With HSE06+SOC, we obtain for Bi2Te3 (R3m) a number density of carriers of each sign without doping at room temperature of 1.7e+17 per cm³, a number density of carriers of each sign without doping at 600 K of 5.4e+18 per cm³ and a number density of carriers of each sign without doping at 900 K of 2.2e+19 per cm³.
Calculations on Y3HfSb4 (P2/c) with r²SCAN+rVV10 yield a Fermi-level DOS projected onto Y 4d orbitals (per eV per Y atom) of 0.33, a Fermi-level DOS projected onto Hf 5d orbitals (per eV per Hf atom) of 0.69, a Fermi-level DOS projected onto Sb 5s orbitals (per eV per Sb atom) of 0.003 and a Fermi-level DOS projected onto Sb 5p orbitals (per eV per Sb atom) of 0.090.
Calculations on Vac_Cs in Cs(NH3)NH2 (Pnma) with HSE06 (remark: further charges may be stable) yield a (0/−) thermodynamic transition level above the valence band edge of 0.69 eV and a (0/−) thermodynamic transition level below the conduction band edge of 3.24 eV.
With PBEsol, we obtain for Li3CuF6 (R3) a ΔH_f of -2.4 eV/atom.
With r2SCAN, we obtain for CaLa2GeN (P4/mmm) a V_zz(Ca) of -8.14 ×10²¹ V/m², an asymmetry parameter of the electric field gradient at Ca of 0.00, a magnitude of the Ca quadrupole coupling constant of 8.03 MHz, a highest NQR transition frequency for Ca of 1.72 MHz, a V_zz(La) of -29.2 ×10²¹ V/m² and an asymmetry parameter of the electric field gradient at La of 0.02.
With r2SCAN, we obtain for neutral Mg_P in SrMgPd5P2 (P4/mmm) (calculated in a cell of 36 atoms) a density of states within about 0.4 eV of the Fermi energy of 0.334 states/eV per atom.
With PBEsol, we obtain for CuAg3 (P-6m2) (remark: doubtful) an average v_F of 11.98 10⁵ m/s.
Calculations on Cs3RbZn2Cl8 (P-3m1) with r²SCAN+rVV10 yield an energy above hull (E_hull) of 55 meV/atom, an E_coh of 3.19 eV/atom and a density ρ of 3.16 g/cm^3.
With r²SCAN+U, we obtain for Ag2NiTeO6 (R3) a net magnetization of 0.0 μ_B/atom.
With r2SCAN, we obtain for Ca2Ni4ZnGe3 (P-4m2) an average Ca Bader charge of 1.40 e, an average Ni Bader charge of -0.43 e, an average Zn Bader charge of 0.07 e and an average Ge Bader charge of -0.38 e.
Calculations on Ta3H2 (C2/m) with r2SCAN yield a V_zz(H) of -0.45 ×10²¹ V/m², an asymmetry parameter of the electric field gradient at H of 0.00, a magnitude of the H quadrupole coupling constant of 0.031 MHz and a highest NQR transition frequency for H of 0.023 MHz.
With r²SCAN+rVV10, we obtain for C20H14I2N4O2 (P-1) an average C Bader charge of 0.25 e, an average O Bader charge of -1.25 e, an average N Bader charge of -1.33 e and an average I Bader charge of 0.47 e.
With PET-MAD-S 1.6 (machine-learned potential), we obtain for HfRh6Au2 (Immm) (remark: without LO-TO splitting) a maximum zone-center phonon frequency (no LO-TO splitting) of 203 cm⁻¹.
With r2SCAN, we obtain for HfRh3Zn2 (P-3m1) a density of states at the Fermi energy of 0.28 per eV per atom.
With AM05, we obtain for TiMnFePt (Pmmm) (+2.4% [001] uniaxial strain) a density of states within about 0.2 eV of the Fermi energy of 0.673 states/eV per atom, an average v_F of 2.784 10⁵ m/s, a spin polarization ratio near the Fermi energy of -19.67 % and a highest spin moment of any atom of 3.032 μB.
With r2SCAN, we obtain for CrRhTe2 (P-3m1) a volume per atom of 21 A^3/atom.
Calculations on Ag2TaF8 (C2/m) with r²SCAN+rVV10 yield a volume magnetization μ_0M of 0.074 T and a degree of spin polarisation at the Fermi energy of -100 %.
Calculations on PmPo (Fm-3m) with r²SCAN+rVV10 yield an interband ε_2 at 0.5 eV of 6.2, an interband ε_2 at 0.75 eV of 3.7, an interband ε_2 at 1 eV of 3.3, an interband ε_2 at 1.25 eV of 3.0, an interband ε_2 at 1.5 eV of 2.8 and an interband ε_2 at 2 eV of 2.9.
With r²SCAN+rVV10, we obtain for C12H12Cl2CoN2 (P-1) an elastic stiffness constant C45 of -2.7 GPa, an elastic stiffness constant C46 of 0.2 GPa and an elastic stiffness constant C56 of -0.2 GPa.
Calculations on a 2D form of Mo2VSe5Te (Cm) (2-layer-thick film) with rVV10 yield a cleaving energy of 0.5 J m-2.
With PBEsol, we obtain for Fe4CoPd2Ni (I4/mmm) (ε_biax = +2.4% in the (001) plane, all other strains zero) a ⟨d_NN⟩ of 2.602 angstrom, a shortest center-to-vertex distance in the Pd coordination polyhedron of 2.602 angstrom and a longest center-to-vertex distance in the Pd coordination polyhedron of 2.636 angstrom.
With HSE06, we obtain for neutral Vac_Ta (site 2 of 3) in Ta3CrAl2C2 (P3m1) (calculated in a cell of 32 atoms) a density of states within about 0.4 eV of the Fermi energy of 0.282 states/eV per atom.
With HSE06+SOC, we obtain for conduction electrons in zinc-blende BeTe a (PF/τ)_max (300 K) of 11 ×10¹⁰ W/(m K² s), a (PF/τ)_max (600 K) of 31 ×10¹⁰ W/(m K² s) and a (PF/τ)_max (900 K) of 62 ×10¹⁰ W/(m K² s).
With HSE06+SOC, we obtain for hole carriers in La3Ga3Al2SnO14 (P321) a thermoelectric power at room temperature and a carrier density of 1e+18 cm⁻³ of 716 uV/K, a thermoelectric power at room temperature and a carrier density of 1e+19 cm⁻³ of 518 uV/K, a thermoelectric power at room temperature and a carrier density of 1e+20 cm⁻³ of 322 uV/K and a thermoelectric power at room temperature and a carrier density of 1e+21 cm⁻³ of 143 uV/K.
With HSE06, we obtain for Ag2SiSeS2 (Cmc21) a computed minimum direct band gap of 2.36 eV and a computed E_g (with SOC) of 2.14 eV.
With r²SCAN+SOC, we obtain for K4BaGe3O9 (C2) a spin-orbit-induced spin splitting in the valence band of 2 meV and a CB spin splitting of 0.00 meV.
Calculations on a rhombohedral RbLaO2 (0001)/scheelite-type CaZnF4 (112) stack with r²SCAN+rVV10 yield a work of separation of 0.23 J m-2, a shortest interfacial contact distance of 2.90 angstrom and a dipole potential step across the interface of -0.80 eV.
With r2SCAN, we obtain for CaPd5Sb3 (Cmcm) a volume per atom of 21 A^3/atom.
Calculations on AlSiOxNy glass (Al:Si = 63:37, O:N = 89:11) with r²SCAN+rVV10 (remark: a learned potential made the glass) yield a density ρ of 2.92 g/cm^3.
Calculations on YB4 (P4/mbm) (at a temperature of 300 K) with r2SCAN yield a third-order anharmonic force in classically sampled thermal configurations as a percent of the harmonic force of 13, a 4ph percentage of the scattering rate of heat-carrying modes of 3 and a percentage contribution of tunneling to thermal conductivity of 1.
With PBEsol, we obtain for TaZrCN (Pmm2) (cell parameters taken from HfZrCN) an electron-phonon mass enhancement parameter λ of 0.319 and a mean free path of electrons at room temperature of 9.878 nm.
Calculations on Hf2Rh5As (Pbam) with r2SCAN yield an interband ε_2 at 0.5 eV of 48, an interband ε_2 at 0.75 eV of 40, an interband ε_2 at 1 eV of 27, an interband ε_2 at 1.25 eV of 31, an interband ε_2 at 1.5 eV of 31 and an interband ε_2 at 2 eV of 26.